First-principles data

Crystal & Symmetry & Method & Result \\
\hline
bismuth chromite (BiCrO$_{3}$) & C2/c & r2SCAN+U & volume of the conventional unit cell 476.4 Å³; number of formula units Z 8; volume per atom 11.91 Å³ \\
CaBa$_{2}$As$_{2}$ & Ibam & DFT-PBEsol & volume of the conventional unit cell 695.5 Å³; number of formula units Z 4 \\
Zn$_{5}$AlV$_{2}$ & C222 & DFT-PBEsol & volume of the conventional unit cell (Z = 2) 226.6 Å³ \\
GaZn$_{2}$Rh$_{4}$Ti & P4/mmm & DFT-PBEsol & volume of the conventional unit cell (8 atoms) 107.2 Å³ \\
Cu$_{2}$Au$_{3}$Pd$_{2}$Si$_{3}$ & P2/m & MACE-MPA-0 (machine-learned potential) & volume of the conventional unit cell 158.0 Å³; number of atoms in the cell 10 \\
MnMgGe & P4/nmm & r2SCAN+rVV10 & volume of the conventional unit cell (6 atoms) 104.0 Å³ \\
cubic calcium hexafluorozirconate & - & DFT (r2SCAN) & volume of the conventional unit cell 621.3 Å³; number of atoms in the cell 32 \\
Hg16Cd16O31Te & Cm & DFT (r2SCAN) & volume of the conventional unit cell (Z = 2) 2152 Å³ \\